DFT results

TlMnTiCl6 [Cc, #9] was studied in HSE06, where its largest sphere-integrated Mn moment magnitude equals 4.49 μ_B and its largest sphere-integrated Ti moment magnitude equals 0.84 μ_B.

InTiSe2 [P-6m2] was studied in HSE06, where its largest sphere-integrated Ti moment magnitude equals 0.44 μ_B.

Within HSE06, La7BBr12 [R-3, #148] is found to have a largest sphere-integrated B moment magnitude of 0.17 μ_B and a largest sphere-integrated La moment magnitude of 0.13 μ_B.

Within HSE06, double perovskite Ca2CrTaO6 is found to have a largest sphere-integrated Cr moment magnitude of 2.44 μ_B.

Within HSE06, Na3UCl7 [P1, #1] is found to have a largest sphere-integrated U moment magnitude of 1.87 μ_B.

Within HSE06, BaTi8O16 [I-4, #82] is found to have a largest sphere-integrated Ti moment magnitude of 0.58 μ_B.

Within HSE06, Fe2O2(TeO3) [P21/c] is found to have a largest sphere-integrated Fe moment magnitude of 4.00 μ_B and a largest sphere-integrated O moment magnitude of 0.12 μ_B.

Mg6MnCrO8 [P4/mmm] was studied in HSE06, where its largest sphere-integrated Mn moment magnitude equals 4.21 μ_B and its largest sphere-integrated Cr moment magnitude equals 3.17 μ_B.

Within HSE06, trirutile LiV2F6 is found to have a largest sphere-integrated V moment magnitude of 1.92 μ_B.

Within HSE06, BaInOsO6 [P312] is found to have a largest sphere-integrated Os moment magnitude of 0.43 μ_B.